First-principles data

Task: estimate the r²SCAN result for Ag2V2O7 (silver vanadium oxide) in C2/m.
Answer: calculated min. direct gap 0.63 eV